Computed values

DFT-r2SCAN predicts that triclinic Mo2RuIn17SbO36 (P1) has a unit cell volume of 694.8 Å³ and a number of atoms in the cell of 57. r²SCAN+U gives orthorhombic WGd2O6 (P2_12_12_1) a unit cell volume (36 atoms) of 484.9 Å³. DFT-r2SCAN gives orthorhombic Ti2HfPb3O9 (Pmm2) a unit cell volume of 199.2 Å³ and a number of atoms in the cell of 15. r²SCAN+U+rVV10 gives orthorhombic FeKO2 (P2_12_12_1) a unit cell volume (Z = 4) of 245.1 Å³.